DFT results

TiN (No. 187); OFR2; conventional cell volume: 19.41 Å³; number of formula units Z: 1; volume per atom: 9.707 Å³
Lu2CuSe3Cl (No. 156); r2SCAN+rVV10; unit-cell volume: 167.3 Å³; number of atoms in the cell: 7
K2SnCl4F2 (No. 12); r2SCAN+rVV10; volume of the unit cell (18 atoms): 427.0 Å³; volume per atom: 23.72 Å³
FeNiGa2 (No. 123); SevenNet-0 (machine-learned potential); cell volume (4 atoms): 49.19 Å³
Fe3AlO6 (R3); HSE06; conventional cell volume (hexagonal axes): 289.5 Å³; number of formula units Z: 3; volume per atom: 9.650 Å³
RuAl3 (No. 59); LDA; cell volume V: 118.7 Å³; number of formula units Z: 2
NaLaZr2O6 (No. 123); SevenNet-0 (machine-learned potential); conventional cell volume: 144.0 Å³; number of formula units Z: 1
Ag2AuIn (No. 22); PET-OMat-S (machine-learned potential); volume of the conventional unit cell: 302.6 Å³; number of formula units Z: 4
TiTaFeNi (F-43m); MACE-MPA-0 (machine-learned potential); volume of the unit cell: 222.8 Å³; number of formula units Z: 4
La4GaPS2 (P2/m); HISS+SOC; unit cell volume: 220.1 Å³; number of formula units Z: 1; volume per atom: 27.51 Å³
Sn5SiP6 (Cm); rVV10; unit cell volume: 634.0 Å³; number of formula units Z: 2
SnO2 (No. 180); PBE; volume of the conventional unit cell (9 atoms): 209.6 Å³